First-principles data

| Compound | Space group | Method | Result |
|---|---|---|---|
| orthorhombic RbAg2TaS4 (rubidium silver tantalum sulfide) | No. 40 | r²SCAN+rVV10 | average QTAIM charge of Rb 0.87 e; average QTAIM charge of Ag 0.35 e; average QTAIM charge of Ta 1.97 e; average QTAIM charge of S -0.89 e |
| cubic Rb4NaCr3Br12 (rubidium sodium chromium bromide) | No. 229 | r²SCAN+U+rVV10 | ω_p 1.22 eV; Fermi velocity v_F (rms) 4.52 ×10⁵ m/s; ρ·λ 158 ×10⁻¹⁶ Ω m²; spin polarization of the current 100 % |